Calculated properties

Cu2HfS3 [P21/m] / PET-OMat-S (machine-learned potential) / volume of the conventional unit cell (Z = 2) 229.7 Å³
Ba18NiHf8O36 [I4/mmm, no. 139] / r²SCAN+U / volume of the conventional unit cell 2071 Å³ / number of atoms in the cell 126
Ca2AgAl [P4/mmm, no. 123] / DFT-r2SCAN / volume of the conventional unit cell (Z = 1) 101.5 Å³
orthorhombic CaCl2 [Pnnm, no. 58] / r²SCAN+D4 / volume of the conventional unit cell (Z = 2) 165.7 Å³ / volume per atom 27.62 Å³
LiMnAs [P4/nmm, no. 129] / r²SCAN+rVV10 / volume of the conventional unit cell 107.5 Å³ / number of atoms in the cell 6
Ir3Co4Ag [Cm] / PET-OMat-S (machine-learned potential) / volume of the conventional unit cell 211.7 Å³ / number of atoms in the cell 16 / volume per atom 13.23 Å³
MgCr7O12 [Im-3, no. 204] / PBE+U / volume of the conventional unit cell 412.4 Å³ / number of atoms in the cell 40
MgCd2TeO6 [P21/c, no. 14] / DFT-r2SCAN / volume of the conventional unit cell (20 atoms) 229.8 Å³ / volume per atom 11.49 Å³
Ba3Sc2O7 [I4/mmm, no. 139] / DFT-PBEsol / volume of the conventional unit cell (Z = 2) 367.5 Å³
cubic ZrO2 / DFT-PBE / volume of the conventional unit cell 134.0 Å³ / number of atoms in the cell 12
InAl3AsSb3 [Cm] / DFT-PBEsol / volume of the conventional unit cell (16 atoms) 460.3 Å³ / volume per atom 28.77 Å³
Sr2CN2F2 [P-3m1, no. 164] / WC / volume of the conventional unit cell 115.9 Å³ / number of atoms in the cell 7
MgInAlSe4 [I-4, no. 82] / r²SCAN+rVV10 / volume of the conventional unit cell 376.6 Å³ / number of formula units Z 2
FeSi [C2/m, no. 12] / DFT-PBE / volume of the conventional unit cell 195.3 Å³ / number of atoms in the cell 16
paraelectric RbH2PO4 [I-42d, no. 122] / revPBE / volume of the conventional unit cell (32 atoms) 467.5 Å³ / volume per atom 14.61 Å³
Y6Ge3S14 [P3, no. 143] / DFT-r2SCAN / volume of the conventional unit cell (Z = 1) 493.3 Å³
GdTaO4 [P2/c, no. 13] / DFT-r2SCAN / volume of the conventional unit cell (12 atoms) 151.6 Å³ / volume per atom 12.63 Å³
cubic BP / DFT-PBEsol / volume of the conventional unit cell (Z = 4) 92.41 Å³ / volume per atom 11.55 Å³
NaAlHf2O6 [R3, no. 146] / DFT (LDA) / volume of the conventional unit cell (hexagonal axes, 30 atoms) 327.9 Å³
W3MoO8 [P3m1, no. 156] / DFT-r2SCAN / volume of the conventional unit cell 134.2 Å³ / number of formula units Z 1
YScCu [I4mm, no. 107] / HSEsol / volume of the conventional unit cell 132.6 Å³ / number of formula units Z 2 / volume per atom 22.10 Å³
CoCu2Pd6 [Immm, no. 71] / EAM (force field) / volume of the conventional unit cell (Z = 2) 249.0 Å³
SnZnSe2 [R-3m] / DFT-PBE / volume of the conventional unit cell (hexagonal axes) 280.9 Å³ / number of formula units Z 3
MgBi2O6 [P-31m] / LAK / volume of the conventional unit cell (9 atoms) 117.7 Å³
Nb3CN2 [Amm2] / DFT-r2SCAN / volume of the conventional unit cell 140.6 Å³ / number of atoms in the cell 12 / volume per atom 11.72 Å³
Rb3CuO2 [P21/c, no. 14] / DFT-r2SCAN / volume of the conventional unit cell (Z = 4) 566.9 Å³
Fe3Al2 [R-3m] / DFT-r2SCAN / volume of the conventional unit cell (hexagonal axes, Z = 6) 406.5 Å³
BaMnZnP [P4/nmm, no. 129] / r²SCAN+rVV10 / volume of the conventional unit cell 190.6 Å³ / number of formula units Z 2 / volume per atom 23.82 Å³
FrCuScF6 [Imma] / DFT-r2SCAN / volume of the conventional unit cell (Z = 4) 601.6 Å³
CsGeI3 [R3m] / r²SCAN+D3 / volume of the conventional unit cell (hexagonal axes) 642.2 Å³ / number of atoms in the cell 15
InNbWN4 [Cm, no. 8] / DFT-r2SCAN / volume of the conventional unit cell 1047 Å³ / number of atoms in the cell 84
α-La2S3 / DFT (LDA) / volume of the conventional unit cell 471.3 Å³ / number of atoms in the cell 20